Computed values

Compound	Symmetry	Theory	Result
KZnAsO4	C2	MACE-MPA-0 (machine-learned potential)	volume of the unit cell 252.4 Å³; number of formula units Z 2
Ni₂Al	#140	HSE12s	unit-cell volume 141.7 Å³; number of formula units Z 4
MgAs2	I4122	PET-MAD-S 1.6 (machine-learned potential)	volume of the unit cell (12 atoms) 293.2 Å³
Ag₂InBSe₄	#82	r²SCAN+rVV10	cell volume V (Z = 2) 369.8 Å³; volume per atom 23.11 Å³
KLaTi₂O₆	#121	SevenNet-l3i5 (machine-learned potential)	volume of the unit cell (20 atoms) 243.0 Å³
AlAsS₄	#82	GGA-PBEsol	cell volume (Z = 2) 279.9 Å³
Mn3Pd7	C2/m	r²SCAN+rVV10	volume of the unit cell 293.0 Å³; number of formula units Z 2
CaTh(PO₄)₂	#59	r²SCAN	volume of the conventional unit cell (24 atoms) 313.2 Å³
rock-salt LaS	Fm-3m	PET-OMat-S (machine-learned potential)	unit cell volume (8 atoms) 203.2 Å³; volume per atom 25.39 Å³
CuAu-type CuInTe₂	-	MS0	unit cell volume (Z = 1) 119.0 Å³
LaAsO	#63	LDA	cell volume V (12 atoms) 227.3 Å³
W4ReS9Te	Cm	rVV10	conventional cell volume 586.3 Å³; number of atoms in the cell 30; volume per atom 19.54 Å³
BiMnGeO₅	#15	r²SCAN+U	unit cell volume (32 atoms) 402.6 Å³
NiAgIn	#156	SevenNet-l3i5 (machine-learned potential)	unit cell volume (12 atoms) 202.5 Å³; volume per atom 16.87 Å³
ordered CaTiGe₀.₂₅Si₀.₇₅O₅	#1	r²SCAN	volume of the unit cell (32 atoms) 372.8 Å³
Ca₂OSe	#129	r²SCAN	cell volume V 185.1 Å³; number of formula units Z 2